Computed values

| Compound | Space group | Method | Result |
|---|---|---|---|
| PbHgTe2 | C2 | MACE-MPA-0 (machine-learned potential) | unit-cell volume 790.6 Å³; number of formula units Z 6 |
| Al2WN4 | #65 | r2SCAN | conventional cell volume 148.1 Å³; number of formula units Z 2 |
| Ta2MoW2CrN6 | #12 | PBEsol | unit cell volume 236.5 Å³; number of atoms in the cell 24; volume per atom 9.854 Å³ |
| LaAuO | R-3m | PBE | conventional cell volume (hexagonal axes) 391.0 Å³; number of formula units Z 6 |
| NaNCO | R3m | PBE | volume of the conventional unit cell (hexagonal axes, 12 atoms) 177.7 Å³; volume per atom 14.81 Å³ |
| Y2RuP | Amm2 | PET-OMAD-S (machine-learned potential) | unit cell volume (8 atoms) 161.6 Å³ |
| TiTa2O6 | #136 | r2SCAN | unit cell volume (Z = 2) 208.4 Å³; volume per atom 11.58 Å³ |
| Hf2PdPt5 | #55 | r2SCAN | volume of the conventional unit cell 256.5 Å³; number of atoms in the cell 16; volume per atom 16.03 Å³ |
| In3BAs4 | #160 | PET-OMAD-S (machine-learned potential) | cell volume (hexagonal axes) 589.1 Å³; number of atoms in the cell 24 |
| ScZn4Al | #216 | SevenNet-0 (machine-learned potential) | conventional cell volume (24 atoms) 387.1 Å³; volume per atom 16.13 Å³ |
| Be8Si8Sb15Se | #5 | HSEsol | volume of the conventional unit cell (64 atoms) 1509 Å³ |
| TiSiO4 | #119 | r2SCAN | unit cell volume 120.6 Å³; number of formula units Z 2 |
| Sc5Co4Si | #123 | HSE06 | volume of the conventional unit cell 167.6 Å³; number of atoms in the cell 10 |
| NbPd | #10 | r2SCAN | cell volume (Z = 3) 96.71 Å³ |
| Ba2IrO4 | I4/mmm | r2SCAN | unit cell volume (14 atoms) 215.2 Å³; volume per atom 15.37 Å³ |
| CaMgFe4O6 | #12 | r2SCAN | unit cell volume 249.7 Å³; number of formula units Z 2; volume per atom 10.40 Å³ |
| TaVAu6 | #65 | r2SCAN | conventional cell volume 274.0 Å³; number of atoms in the cell 16 |
| Zn6SSe2Te3 | Amm2 | PET-MAD-S 1.6+D3(BJ) (machine-learned potential) | volume of the unit cell 1176 Å³; number of formula units Z 4 |
| PbSi3Ge4 | #156 | r2SCAN+SOC | volume of the unit cell (8 atoms) 188.2 Å³ |
| Zr2Pt2Zn | P4/mbm | r2SCAN | unit cell volume 186.8 Å³; number of formula units Z 2 |
| LaMnSi2 | #123 | MACE-MPA-0 (machine-learned potential) | unit cell volume 68.33 Å³; number of atoms in the cell 4 |
| TiSi2N4 | #122 | PET-MAD-S 1.6 (machine-learned potential) | conventional cell volume (Z = 4) 294.2 Å³ |
| BeP2O6 | #180 | r2SCAN+rVV10 | volume of the conventional unit cell (27 atoms) 628.6 Å³ |
| CO2 | #5 | PBEsol | volume of the conventional unit cell 221.2 Å³; number of atoms in the cell 24 |